Calculated properties

SevenNet-l3i5 (machine-learned potential) predicts that GaAl3Cu8Y2 in #115 has a cell volume V of 210.7 Å³ and a number of formula units Z of 1.
DFT (r2SCAN) gives La2GeS in #141 a cell volume V (16 atoms) of 454.4 Å³.
PBE+U gives PbCu4MnGd in #62 a cell volume V of 474.3 Å³ and a number of atoms in the cell of 28.
DFT (r2SCAN) predicts that BeZrSi in #62 has a cell volume V (12 atoms) of 172.0 Å³.
DFT-PBEsol gives Cd2BaCs2S4 in #12 a cell volume V (Z = 2) of 559.2 Å³.
PET-OMAD-S (machine-learned potential) predicts that PbAuPt2La4 in #25 has a cell volume V of 216.2 Å³ and a number of formula units Z of 1.
DFT (r2SCAN) gives Sn4Zn3AuSr2 in #115 a cell volume V (10 atoms) of 245.5 Å³.
DFT-PBEsol predicts that Ru3Cd2O8 in #12 has a cell volume V (Z = 2) of 310.9 Å³.
r²SCAN+rVV10 predicts that AuCrTe2 in R-3m has a cell volume V (hexagonal axes) of 333.1 Å³, a number of atoms in the cell of 12 and a volume per atom of 27.76 Å³.
r²SCAN+rVV10 gives HfThO4 in #13 a cell volume V of 161.3 Å³ and a number of formula units Z of 2.
DFT (r2SCAN) predicts that SnIrNb in #216 has a cell volume V of 238.9 Å³ and a number of atoms in the cell of 12.
DFT (r2SCAN) gives GaZn2SbN4 in #82 a cell volume V of 199.0 Å³ and a number of formula units Z of 2.
MACE-MPA-0 (machine-learned potential) gives Lu2CuNaO4 in #119 a cell volume V (16 atoms) of 206.0 Å³.
DFT (r2SCAN) predicts that NbBa2SbO6 in #59 has a cell volume V (Z = 2) of 324.4 Å³.
PET-OMAD-S (machine-learned potential) predicts that ordered Cd0.5Hg0.5S in #160 has a cell volume V (hexagonal axes) of 300.2 Å³ and a number of atoms in the cell of 12.
MACE-MPA-0 (machine-learned potential) gives FeV4S4 in #87 a cell volume V of 247.3 Å³, a number of formula units Z of 2 and a volume per atom of 13.74 Å³.
DFT-PBEsol predicts that Al (aluminium) has a cell volume V (4 atoms) of 64.84 Å³.
PET-OMAD-S (machine-learned potential) gives Zn2SiSe4 in #122 a cell volume V (Z = 4) of 635.6 Å³.
DFT-PBEsol predicts that WTiO4 in #12 has a cell volume V (24 atoms) of 292.2 Å³.
GFN1-xTB (tight binding) gives zinc-blende SnGe a cell volume V of 226.2 Å³ and a number of formula units Z of 4.
r²SCAN+rVV10 gives Ca5GeP2 in C2/c a cell volume V of 839.4 Å³ and a number of formula units Z of 4.
DFT-PBEsol gives BaInGeH in P3m1 a cell volume V of 91.47 Å³ and a number of atoms in the cell of 4.
DFT-PBEsol gives SnPbSe2 in #166 a cell volume V (hexagonal axes) of 328.3 Å³, a number of atoms in the cell of 12 and a volume per atom of 27.36 Å³.
r²SCAN+rVV10 gives Rb2FrAs in #63 a cell volume V of 762.9 Å³ and a number of formula units Z of 4.